Computed values

When Ruddlesden-Popper Ba2ZrO4 (I4/mmm) (at 12 GPa) is calculated with DFT-PBEsol, the lowest ω_opt(Γ) (< 0 if imaginary) is 101.9 cm^-1, the orientationally averaged electronic relative permittivity εr,∞ is 4.652, the directionally averaged long-wavelength refractive index is 2.157 and the Δn (ne − no) is 0.052.

We ran DFT-r2SCAN on kesterite-type CZTSe (applied [110]–[001] shear of +1.5%) and found that its lowest ω_opt(Γ) (< 0 if imaginary) is 60.95 cm^-1.